Calculated properties

crystal; space group; experiment; method; result
C54 TiGe2; -; density 6.69 g/cm³ (TiSi2 type, X-ray); DFT-r2SCAN; "shear modulus 91.6 GPa; Young's modulus 220 GPa; Poisson ratio 0.20; density 6.75 g/cm³; hydrostatic bulk modulus 119 GPa; universal anisotropy index 0.30"
tetragonal MgTaPt6; P4/mmm; -; DFT-r2SCAN; "shear modulus 104 GPa; Young's modulus 272 GPa; Poisson ratio 0.31; density 18.6 g/cm³; hydrostatic bulk modulus 238 GPa; universal anisotropy index 0.34"
rhombohedral K2Mn3(HPO3)4; R-3m; -; r²SCAN+U; "shear modulus 29.2 GPa; Young's modulus 77.2 GPa; Poisson ratio 0.32; density 3.10 g/cm³; hydrostatic bulk modulus 64.8 GPa; universal anisotropy index 1.7"
orthorhombic Ca4Cu4Si3; Cmcm; -; DFT-r2SCAN; "shear modulus 34.1 GPa; Young's modulus 87.3 GPa; Poisson ratio 0.28; density 3.83 g/cm³; hydrostatic bulk modulus 65.9 GPa; universal anisotropy index 0.67"
chalcopyrite TlCuS2; I-42d; -; DFT-r2SCAN; "shear modulus 23 GPa; Young's modulus 62 GPa"
cubic VMnRuGa; F-43m; -; DFT-r2SCAN; "shear modulus 76.8 GPa; Young's modulus 200 GPa; Poisson ratio 0.30; density 8.64 g/cm³; hydrostatic bulk modulus 166 GPa; universal anisotropy index 2.0"
monoclinic Cu2GaSe2S; Cc; -; DFT-r2SCAN; "shear modulus 26.7 GPa; Young's modulus 71.7 GPa; Poisson ratio 0.34; density 5.31 g/cm³; hydrostatic bulk modulus 76.4 GPa; universal anisotropy index 1.0"
orthorhombic NdMg5Ni; Cmcm; -; DFT-r2SCAN; "shear modulus 25.2 GPa; Young's modulus 64.5 GPa; Poisson ratio 0.28; density 3.52 g/cm³; hydrostatic bulk modulus 48.3 GPa; universal anisotropy index 1.7"